Computed values

Q: What does DFT-r2SCAN give for Au8ZnAl2 (space group P-1)?
A: The formation energy per atom is -0.23 eV atom⁻¹.

Task: estimate the DFT-r2SCAN result for Ni2RhTe4 (space group #74).
Answer: Fermi-level density of states 0.52 per eV per atom

Task: estimate the DFT-HSE06 result for pseudolyonsite (Cu3V2O8).
Answer: largest unsigned sphere-projected magnetic moment among copper sites 0.75 Bohr magnetons

Q: What does r2SCAN+rVV10 give for C32H28Cu2N4O12 (space group #2)?
A: The energy above the convex hull is 212 meV atom⁻¹, the crystal binding energy relative to isolated atoms is 5.12 eV atom⁻¹ and the mass density is 1.78 g/cc.

Q: What does DFT-HSE06 give for PbCuTe2O7 (space group #57)?
A: The largest unsigned sphere-projected magnetic moment among copper sites is 0.75 Bohr magnetons.

Task: estimate the DFT-r2SCAN result for NH4AgBr3 (space group #115).
Answer: Ag 4d PDOS at EF (states/eV/Ag atom) 0.34, N 2p PDOS at EF (states/eV/N atom) 0.00, H 1s PDOS at EF (states/eV/H atom) 0.00 and Br 4p PDOS at EF (states/eV/Br atom) 0.31

Q: What does r2SCAN + SOC give for Fe14CoGe (space group Cmmm)?
A: The spin magnetisation is 2.38 T.

Q: What does DFT-r2SCAN give for Ag4Au5 (space group #139)?
A: The reflectance at 450 nm is 53 %, the reflectance at 550 nm is 81 %, the reflectance at 633 nm is 92 % and the reflectance at 650 nm is 93 %.